Computed values

compound; theory; remark; result
a-Si–O–B–K–Ca–Mg (21.8 at.% Si, 58.8 at.% O, 3.4 at.% B, 11.8 at.% K, 2.5 at.% Ca and 1.6 at.% Mg); r2SCAN+rVV10; a learned potential made the glass; "mean Born effective charge (BEC) on boron atoms 1.93 e; mean Born effective charge (BEC) on calcium atoms 2.25 e; mean Born effective charge (BEC) on potassium atoms 1.18 e; mean Born effective charge (BEC) on magnesium atoms 1.89 e; mean Born effective charge (BEC) on oxygen atoms -1.62 e; mean Born effective charge (BEC) on silicon atoms 2.99 e"
a-GeS (atomic ratio Ge:S = 41:59); r2SCAN+rVV10; a learned potential made the glass; "mean Born effective charge (BEC) on germanium atoms 2.39 e; mean Born effective charge (BEC) on sulfur atoms -1.66 e"
amorphous Al93Si7 oxide; r2SCAN+rVV10; a learned potential made the glass; "mean Born effective charge (BEC) on aluminum atoms 2.80 e; mean Born effective charge (BEC) on oxygen atoms -1.84 e; mean Born effective charge (BEC) on silicon atoms 3.18 e"